First-principles data

r2SCAN+rVV10 predicts that tetragonal C$_2$Ce (space group I4/mmm) (remark: in its own antiferromagnetic order) has a magnetic moment per formula unit of 0.00 μB. HSEsol gives Cd$_7$Mg$_8$SnTe$_{32}$Zn$_{16}$ (space group P$\bar{4}$2m) a magnetic moment per formula unit of 0.00 μB. r²SCAN predicts that Au$_5$CdCe (space group I$\bar{4}$m2) (remark: the magnetic order is undecided) has a magnetic moment per formula unit of 1.1 μB. r²SCAN gives F$_2$Mo$_3$O$_7$ (space group Cmcm) a magnetic moment per formula unit of 0.00 μB. r2SCAN0 gives Ca$_9$Hg$_{11}$O$_{20}$ (space group P$\bar{1}$) a magnetic moment per formula unit of 0.00 μB. r2SCAN+rVV10 predicts that AsNb$_5$Si$_2$ (space group I4/mcm) has a magnetic moment per formula unit of 0.00 μB. r²SCAN gives pyroxene Ge$_2$NaO$_6$V a magnetic moment per formula unit of 0.00 μB. r²SCAN predicts that CeYB8 (space group Cmmm) (remark: the magnetic order is undecided) has a magnetic moment per formula unit of 0.00 μB. r2SCAN+D3(BJ) gives SSe$_5$Sn$_2$V (space group P3m1) (remark: another spin order may be lower) a magnetic moment per formula unit of 1.01 μB. r²SCAN predicts that GaInMn$_3$O$_6$ (space group Cm) has a magnetic moment per formula unit of 0.00 μB. r²SCAN gives Sr2YbReO6 (space group Fm-3m) a magnetic moment per formula unit of 1.0 μB. r2SCAN+rVV10 gives Cr$_3$PSn (space group P$\bar{4}$2$_1$m) (remark: doubtful; another spin order may be lower) a magnetic moment per formula unit of 0.73 μB. r²SCAN predicts that Ga$_2$Nb (space group I4$_1$/amd) has a magnetic moment per formula unit of 0.00 μB. r2SCAN+U predicts that Br$_2$CoFLi (space group P$\bar{1}$) has a magnetic moment per formula unit of 0.00 μB. LDA predicts that Au$_2$Co$_3$Cu$_2$N$_2$Ni (space group Fmmm) (remark: another spin order may be lower) has a magnetic moment per formula unit of 3.35 μB. r²SCAN gives BePd$_3$ (space group Pnma) a magnetic moment per formula unit of 0.00 μB. r²SCAN gives GaMnTa (space group Imma) a magnetic moment per formula unit of 0.00 μB. r²SCAN predicts that BaO$_8$ (space group I4/m) has a magnetic moment per formula unit of 0.00 μB. r²SCAN gives CoLaSn (space group Pnma) a magnetic moment per formula unit of 0.00 μB. GGA-PBE gives Co2B (space group I4/mcm) a magnetic moment per formula unit of 2.09 μB. r²SCAN predicts that Ag$_6$BiO$_8$ (space group Fm$\bar{3}$m) has a magnetic moment per formula unit of 0.00 μB. WC gives D022 Pt$_3$V (space group I4/mmm) (remark: other calculations of this phase find no net moment) a magnetic moment per formula unit of 0.58 μB. r2SCAN+rVV10 predicts that As$_2$Sn$_2$Sr (space group R$\bar{3}$m) has a magnetic moment per formula unit of 0.00 μB. r²SCAN gives C$_2$NiO$_6$Sn (space group R$\bar{3}$) (remark: another spin order may be lower) a magnetic moment per formula unit of 1.99 μB.